First-principles data

PBEsol+DMFT predicts that CoFe3Mo2 (P6_3/mmc) has a largest screened d-shell local moment in the paramagnetic phase of 0.726 μ_B, a largest instantaneous d-shell moment m_inst of 1.919 μ_B and a quasiparticle mass renormalization of 1.704.